Computed values

PBEsol run on FeRh2Co (100) [I-4m2, #119], d_slab = 7.3 Å finished: density of states within about 0.2 eV of the Fermi level = 1.559 states/eV per atom, spin polarisation near the Fermi level = -10.22 %, largest spin moment on one atom = 3.009 μB
LDA run on 4H-Cu [P63/mmc] finished: density of states within about 0.2 eV of the Fermi level = 0.298 states/eV per atom, energy relative to the fcc structure = 1.74 meV/atom
r2SCAN run on Nb4B2TiSe [P-6m2, #187] finished: density of states within about 0.2 eV of the Fermi level = 0.693 states/eV per atom
HSE12s run on Pb [I4/mmm, #139] finished: density of states within about 0.2 eV of the Fermi level = 0.478 states/eV per atom, mean Fermi velocity = 15.96 10⁵ m/s
PBEsol run on YCuIn [C2/m, #12] finished: density of states within about 0.2 eV of the Fermi level = 0.591 states/eV per atom, shear modulus (Hill average) = 36.99 GPa, Young's modulus (Hill average) = 96.46 GPa, Drude plasma energy (mean over directions) = 3.908 eV, resistivity times mean free path, ρλ (mean over directions) = 15.08 10⁻¹⁶ Ω m², Poisson's ratio (Hill average) = 0.304
vdW-DF-cx run on PdAuIn2 [P4/mmm] finished: density of states within about 0.2 eV of the Fermi level = 0.295 states/eV per atom, mean Fermi velocity = 9.408 10⁵ m/s
optB88-vdW run on TiCrRu5Ir [Amm2, #38], at p = 16 GPa finished: density of states within about 0.2 eV of the Fermi level = 1.024 states/eV per atom
PBEsol run on FeCoGa [P63/mmc, #194] finished: density of states within about 0.2 eV of the Fermi level = 0.748 states/eV per atom, spin polarisation near the Fermi level = -41.78 %, largest spin moment on one atom = 2.395 μB
GAM run on Cr3Au5 [Cmmm], at 6 GPa (remark: not the ground state) finished: density of states within about 0.2 eV of the Fermi level = 0.481 states/eV per atom, spin polarisation near the Fermi level = 20.12 %, largest spin moment on one atom = 3.759 μB
r2SCAN run on LaNiO3 [Imma, #74] finished: density of states within about 0.2 eV of the Fermi level = 0.285 states/eV per atom
MS-B86bl run on Nb7Mo [P4/mmm], -1.5% biaxial strain in the (110) plane finished: density of states within about 0.2 eV of the Fermi level = 1.258 states/eV per atom
HSE12s run on MoRuAl [I4mm], (110) surface, 8.3 Å film finished: density of states within about 0.2 eV of the Fermi level = 0.486 states/eV per atom